{"compound": "In2CoSn", "space_group": "F-43m", "method": "r2SCAN meta-GGA", "remark": "doubtful: a missing or small moment may come from starting with too little spin, or none", "formation energy per atom [eV atom⁻¹]": 0.6}
{"compound": "CaHf(AsO4)2", "space_group": "C2/m", "method": "r2SCAN meta-GGA", "electron effective mass for density of states calculations [m₀]": 1.0, "effective conduction band density of states (300 K) [cm⁻³]": 2.5e+19, "energy distance from the lowest conduction band to the next [eV]": 1.30, "hole mass [m₀]": 3.7, "hole DOS effective mass [m₀]": 6.6, "valence-band effective DOS at 300 K [cm⁻³]": 4.2e+20}
{"compound": "TlSnF7", "space_group": "P21/c", "method": "r2SCAN meta-GGA", "6s-projected electron count per Tl site in the occupied bands": 0.6, "centre of gravity of the occupied Tl 6s states with respect to the top of the valence band [eV]": -4.56, "6p-projected electron count per Tl site in the occupied bands": 0.5, "centre of gravity of the occupied Tl 6p states with respect to the top of the valence band [eV]": -2.48, "5s-projected electron count per Sn site in the occupied bands": 0.5, "centre of gravity of the occupied Sn 5s states with respect to the top of the valence band [eV]": -5.30}
{"compound": "Cs8I3Br5", "space_group": "R-3m", "method": "r²SCAN with spin–orbit coupling", "spin splitting of the valence band [meV]": 0.00, "valence-band spin-splitting coefficient α [eV Å]": 0.00, "spin-orbit-induced spin splitting in the conduction band [meV]": 0.00, "spin-splitting parameter α of the conduction band [eV Å]": 0.00}
{"compound": "orthorhombic LaO3Sc", "space_group": "Pnma, No. 62", "system": "O(1s) photoemission peak", "method": "HSE06 hybrid DFT", "binding energy below the valence band edge [eV]": 525.96}
{"compound": "Ga3Zn3Zr2", "space_group": "Pmmm, No. 47", "method": "r2SCAN meta-GGA", "CIE L*": 77, "a* value": -3, "b* (CIELAB color)": -4, "C*_ab": 4}
{"compound": "NaS3Ta", "space_group": "C2/c, No. 15", "method": "r2SCAN meta-GGA", "mean Bader basin volume V_Bader of Na [Å^3]": 9.3, "mean Bader basin volume V_Bader of Ta [Å^3]": 12.0, "mean Bader basin volume V_Bader of S [Å^3]": 30.6}
{"compound": "ordered Sn0.5Ge0.5(10-10) slab", "space_group": "P63mc, No. 186", "system": "7.5 Å thick hydrogen-passivated film", "method": "DFT-LDA", "calculated E_g [eV]": 0.7}
{"compound": "Ca2SrTe3", "space_group": "Immm, No. 71", "system": "n-type carriers", "method": "HSE06 with spin–orbit coupling", "Seebeck coefficient at 600 K and a carrier concentration of 1e+18 cm⁻³ [μV/K]": -567, "Seebeck coefficient at 600 K and a carrier concentration of 1e+19 cm⁻³ [μV/K]": -370, "Seebeck coefficient at 600 K and a carrier concentration of 1e+20 cm⁻³ [μV/K]": -182, "Seebeck coefficient at 600 K and a carrier concentration of 1e+21 cm⁻³ [μV/K]": -55}
{"compound": "Ca2Al2O5", "space_group": "Fmmm", "system": "N on O's site, site 16n at 0.22 0 0.11", "method": "r²SCAN with HSE06 band edges", "zero-phonon line energy E_ZPL for capture of an electron by the defect with charge 0 [eV]": 3.08, "lattice reorganization energy λ (e⁻ capture, initial q = 0) [eV]": 1.27, "average vibrational quantum for electron capture by a centre of charge 0 [meV]": 67, "lower limit of the Huang-Rhys parameter for electron capture at q = 0": 18.9, "PL band maximum ħω_max for radiative capture of a CBM electron in charge state 0 [eV]": 1.81}
{"compound": "ordered BBr1.5I1.5", "space_group": "Pm, No. 6", "method": "rev-vdW-DF2", "mean atomic volume [Å3/atom]": 35}
{"compound": "CaCu4Sn", "space_group": "F-43m", "method": "HSE06 hybrid DFT", "lowest optical phonon frequency at Γ (imaginary shown as negative) [cm^-1]": 95.95}
{"compound": "ordered Cd0.5Zn0.5Se", "space_group": "Cm, No. 8", "system": "Se on the Cd site, Wyck. 2a, frac. coords. 0 0 0, most defect-favoring growth limit", "method": "r²SCAN+rVV10 with HSE06 band edges", "defect formation energy ΔH_D,q (q = +2, E_F = E_V) [eV]": 1.03, "defect formation energy ΔH_D,q (q = +1, E_F = E_V) [eV]": 1.09, "defect formation energy ΔH_D,q (q = 0, E_F = E_V) [eV]": 1.56, "defect formation energy ΔH_D,q (q = -1, E_F = E_V) [eV]": 3.17, "defect formation energy ΔH_D,q (q = -2, E_F = E_V) [eV]": 4.86}
{"compound": "AlNbNiRu", "space_group": "I-4m2, No. 119", "system": "P = 4 GPa", "method": "MVS", "DOS within ~0.2 eV of E_F [states/eV per atom]": 0.650, "⟨v_F⟩ [10⁵ m/s]": 2.417}
{"compound": "zinc blende Si0.5Ge0.5", "system": "C-Sb pair (C_Si–Sb_Si), alloy in an ordered configuration", "method": "r2SCAN meta-GGA", "remark": "C_Si–Sb_Si(+1) can rearrange into a lower defect", "E_rel (lowest found at r = 5.55 Å, q = +1, zero at the nearest pair) [eV]": 0.06}
{"compound": "BaBr4", "space_group": "P-1, No. 2", "method": "r²SCAN+rVV10", "5p-projected electron count per Ba site in the occupied bands": 6.0, "centre of gravity of the occupied Ba 5p states with respect to the top of the valence band [eV]": -11.64, "4p-projected electron count per Br site in the occupied bands": 5.4, "centre of gravity of the occupied Br 4p states with respect to the top of the valence band [eV]": -1.70}